Formula & Symmetry & Functional & Result \\
\hline
BCo$_{2}$GeLa & I4mm & r2SCAN & field gradient Vzz (B) 1.47 ×10²¹ V/m²; field gradient's asymmetry (B) 0.00; quadrupole coupling size (B) 1.44 MHz; highest NQR line (B) 0.719 MHz \\
Cl$_{4}$FInK$_{2}$ & P4/mmm & r2SCAN+rVV10 & field gradient Vzz (K) -0.40 ×10²¹ V/m²; field gradient's asymmetry (K) 0.95; quadrupole coupling size (K) 0.590 MHz; highest NQR line (K) 0.336 MHz; field gradient Vzz (In) 5.50 ×10²¹ V/m²; field gradient's asymmetry (In) 0.00 \\
Co$_{2}$LaZn & R$\bar{3}$m & r2SCAN & field gradient Vzz (La) -10.9 ×10²¹ V/m²; field gradient's asymmetry (La) 0.00; quadrupole coupling size (La) 54.5 MHz; highest NQR line (La) 11.7 MHz; field gradient Vzz (Co) 5.40 ×10²¹ V/m²; field gradient's asymmetry (Co) 0.00 \\
O$_{4}$Ti$_{2}$V & Fdd2 & r2SCAN+U & field gradient Vzz (Ti) 3.01 ×10²¹ V/m²; field gradient's asymmetry (Ti) 0.89; quadrupole coupling size (Ti) 18.0 MHz; highest NQR line (Ti) 3.53 MHz; field gradient Vzz (V) -1.23 ×10²¹ V/m²; field gradient's asymmetry (V) 0.06 \\
Cr$_{2}$GeRh$_{5}$ & Pbam & r2SCAN & field gradient Vzz (Cr) -1.19 ×10²¹ V/m²; field gradient's asymmetry (Cr) 0.28; quadrupole coupling size (Cr) 4.31 MHz; highest NQR line (Cr) 2.18 MHz; field gradient Vzz (Ge) 5.69 ×10²¹ V/m²; field gradient's asymmetry (Ge) 0.21 \\
BaGaRh & P4/nmm & r2SCAN+rVV10 & field gradient Vzz (Ba) -3.07 ×10²¹ V/m²; field gradient's asymmetry (Ba) 0.00; quadrupole coupling size (Ba) 17.5 MHz; highest NQR line (Ba) 8.77 MHz; field gradient Vzz (Rh) 7.36 ×10²¹ V/m²; field gradient's asymmetry (Rh) 0.00 \\
IrO$_{4}$Ru & I4$_{1}$md & r2SCAN & field gradient Vzz (Ru) 11.4 ×10²¹ V/m²; quadrupole coupling size (Ru) 127 MHz; highest NQR line (Ru) 35.3 MHz \\
CaF$_{10}$Te$_{2}$ & C2/c & r2SCAN+rVV10 & field gradient Vzz (Ca) 1.32 ×10²¹ V/m²; field gradient's asymmetry (Ca) 0.56; quadrupole coupling size (Ca) 1.30 MHz; highest NQR line (Ca) 0.269 MHz; field gradient Vzz (Te) -40.4 ×10²¹ V/m²; field gradient's asymmetry (Te) 0.05 \\
C$_{8}$H$_{4}$IO$_{3}$Re & P2$_{1}$2$_{1}$2$_{1}$ & r2SCAN+rVV10 & field gradient Vzz (Re) 9.73 ×10²¹ V/m²; field gradient's asymmetry (Re) 0.19; quadrupole coupling size (Re) 457 MHz; highest NQR line (Re) 136 MHz; field gradient Vzz (I) 126 ×10²¹ V/m²; field gradient's asymmetry (I) 0.04 \\
Mg$_{3}$Ni$_{2}$Sn$_{2}$ & R$\bar{3}$m & r2SCAN & field gradient Vzz (Ni) 3.03 ×10²¹ V/m²; field gradient's asymmetry (Ni) 0.00; quadrupole coupling size (Ni) 11.8 MHz; highest NQR line (Ni) 5.92 MHz; field gradient Vzz (Sn) 24.2 ×10²¹ V/m²; field gradient's asymmetry (Sn) 0.00 \\
C12H6Br2Cu2FeN8 & C2/c & r2SCAN+rVV10 & field gradient Vzz (Cu) -6.49 ×10²¹ V/m²; field gradient's asymmetry (Cu) 0.61; quadrupole coupling size (Cu) 34.5 MHz; highest NQR line (Cu) 18.3 MHz; field gradient Vzz (Fe) -3.19 ×10²¹ V/m²; field gradient's asymmetry (Fe) 0.74 \\
La$_{2}$MgPd$_{3}$Zn$_{4}$ & P$\bar{4}$m2 & r2SCAN & field gradient Vzz (La) 2.66 ×10²¹ V/m²; field gradient's asymmetry (La) 0.43; quadrupole coupling size (La) 13.2 MHz; highest NQR line (La) 2.78 MHz; field gradient Vzz (Mg) -0.32 ×10²¹ V/m²; field gradient's asymmetry (Mg) 0.00 \\
BaInNi & C2/m & r2SCAN & field gradient Vzz (Ba) -5.24 ×10²¹ V/m²; field gradient's asymmetry (Ba) 0.20; quadrupole coupling size (Ba) 29.9 MHz; highest NQR line (Ba) 15.0 MHz; field gradient Vzz (Ni) 2.78 ×10²¹ V/m²; field gradient's asymmetry (Ni) 0.03 \\
As$_{2}$BaCu$_{3}$ & C2/m & r2SCAN & field gradient Vzz (Ba) -4.76 ×10²¹ V/m²; field gradient's asymmetry (Ba) 0.30; quadrupole coupling size (Ba) 27.1 MHz; highest NQR line (Ba) 13.8 MHz \\
CeIO$_{2}$Sr & Cmcm & r2SCAN+U & field gradient Vzz (Sr) 8.75 ×10²¹ V/m²; field gradient's asymmetry (Sr) 0.15; quadrupole coupling size (Sr) 64.5 MHz; highest NQR line (Sr) 10.7 MHz; field gradient Vzz (O) 0.99 ×10²¹ V/m²; field gradient's asymmetry (O) 0.19 \\
BaNiRh$_{2}$ & R$\bar{3}$m & r2SCAN & field gradient Vzz (Ba) -15.5 ×10²¹ V/m²; field gradient's asymmetry (Ba) 0.00; quadrupole coupling size (Ba) 88.5 MHz; highest NQR line (Ba) 44.2 MHz; field gradient Vzz (Ni) -2.43 ×10²¹ V/m²; field gradient's asymmetry (Ni) 0.00 \\
Cu$_{4}$Ga$_{3}$Zn$_{2}$ & C2/m & r2SCAN & field gradient Vzz (Zn) 5.08 ×10²¹ V/m²; field gradient's asymmetry (Zn) 0.22; quadrupole coupling size (Zn) 15.0 MHz; highest NQR line (Zn) 4.46 MHz \\
Br$_{6}$KTl$_{2}$Y & R3 & r2SCAN+rVV10 & field gradient Vzz (K) 1.09 ×10²¹ V/m²; field gradient's asymmetry (K) 0.00; quadrupole coupling size (K) 1.60 MHz; highest NQR line (K) 0.798 MHz; field gradient Vzz (Y) 0.50 ×10²¹ V/m²; field gradient's asymmetry (Y) 0.00 \\
Rb2EuGaSi4O12 & C2/c & r2SCAN & field gradient Vzz (Ga) 2.38 ×10²¹ V/m²; field gradient's asymmetry (Ga) 0.57; quadrupole coupling size (Ga) 9.84 MHz; highest NQR line (Ga) 5.18 MHz \\
Sc6Pd5Sb & Cmmm & r2SCAN & field gradient Vzz (Sb) 2.17 ×10²¹ V/m²; field gradient's asymmetry (Sb) 0.95; quadrupole coupling size (Sb) 28.5 MHz; highest NQR line (Sb) 7.60 MHz \\
SrCu2BS4 & I-42m & r2SCAN & field gradient Vzz (S) -10.7 ×10²¹ V/m²; field gradient's asymmetry (S) 0.35; quadrupole coupling size (S) 18.0 MHz; highest NQR line (S) 9.17 MHz \\
C$_{10}$H$_{14}$N$_{2}$NiO$_{6}$ & P2$_{1}$ & r2SCAN+rVV10 & field gradient Vzz (Ni) -4.66 ×10²¹ V/m²; field gradient's asymmetry (Ni) 0.04; quadrupole coupling size (Ni) 18.2 MHz; highest NQR line (Ni) 9.12 MHz \\
NASICON-type As$_{3}$NaO$_{12}$Zr$_{2}$ & - & r2SCAN & field gradient Vzz (Na) -0.72 ×10²¹ V/m²; field gradient's asymmetry (Na) 0.00; quadrupole coupling size (Na) 1.82 MHz; highest NQR line (Na) 0.908 MHz; field gradient Vzz (Zr) -0.94 ×10²¹ V/m²; field gradient's asymmetry (Zr) 0.00 \\
CuMg$_{14}$NiO$_{16}$ & Pmmm & r2SCAN+U & field gradient Vzz (Cu) 22.4 ×10²¹ V/m²; field gradient's asymmetry (Cu) 0.95; quadrupole coupling size (Cu) 119 MHz; highest NQR line (Cu) 68.0 MHz; field gradient Vzz (Ni) -2.53 ×10²¹ V/m²; field gradient's asymmetry (Ni) 0.92 \\
GaSb$_{3}$SnZn & Imm2 & r2SCAN+rVV10 & field gradient Vzz (Zn) -1.80 ×10²¹ V/m²; field gradient's asymmetry (Zn) 0.33; quadrupole coupling size (Zn) 5.32 MHz; highest NQR line (Zn) 1.56 MHz; field gradient Vzz (Ga) -4.87 ×10²¹ V/m²; field gradient's asymmetry (Ga) 0.46 \\
EuK$_{4}$P$_{2}$S$_{8}$ & Ibam & r2SCAN+rVV10 & field gradient Vzz (Eu) 3.90 ×10²¹ V/m²; field gradient's asymmetry (Eu) 0.56; quadrupole coupling size (Eu) 85.3 MHz; highest NQR line (Eu) 24.3 MHz; field gradient Vzz (P) 1.29 ×10²¹ V/m²; field gradient's asymmetry (P) 0.40 \\
RbNiPu2S4 & Cmcm & r2SCAN & field gradient Vzz (Rb) -2.19 ×10²¹ V/m²; field gradient's asymmetry (Rb) 0.68; quadrupole coupling size (Rb) 7.08 MHz; highest NQR line (Rb) 3.81 MHz; field gradient Vzz (Ni) -5.87 ×10²¹ V/m²; field gradient's asymmetry (Ni) 0.83 \\
In$_{5}$MgSn$_{2}$ & Pbam & r2SCAN & field gradient Vzz (Mg) 0.40 ×10²¹ V/m²; field gradient's asymmetry (Mg) 0.07; quadrupole coupling size (Mg) 1.93 MHz; highest NQR line (Mg) 0.578 MHz; field gradient Vzz (Sn) 5.42 ×10²¹ V/m²; field gradient's asymmetry (Sn) 0.74 \\
LiO$_{3}$Ta & R3m & r2SCAN & field gradient Vzz (Li) 0.079 ×10²¹ V/m²; field gradient's asymmetry (Li) 0.00; quadrupole coupling size (Li) 0.076 MHz; highest NQR line (Li) 0.038 MHz; field gradient Vzz (Ta) 6.85 ×10²¹ V/m²; field gradient's asymmetry (Ta) 0.00 \\
InIrSr$_{4}$ & C2/c & r2SCAN & field gradient Vzz (In) -6.86 ×10²¹ V/m²; field gradient's asymmetry (In) 0.76; quadrupole coupling size (In) 128 MHz; highest NQR line (In) 20.3 MHz \\
Au$_{9}$Bi$_{2}$In & P$\bar{1}$ & r2SCAN & field gradient Vzz (In) -18.7 ×10²¹ V/m²; field gradient's asymmetry (In) 0.37; quadrupole coupling size (In) 349 MHz; highest NQR line (In) 57.5 MHz; field gradient Vzz (Bi) 13.8 ×10²¹ V/m²; field gradient's asymmetry (Bi) 0.25 \\
GeMgO$_{6}$Y$_{2}$ & R$\bar{3}$ & r2SCAN & field gradient Vzz (Ge) 0.38 ×10²¹ V/m²; field gradient's asymmetry (Ge) 0.00; quadrupole coupling size (Ge) 1.80 MHz; highest NQR line (Ge) 0.300 MHz; field gradient Vzz (O) 4.78 ×10²¹ V/m²; field gradient's asymmetry (O) 0.60 \\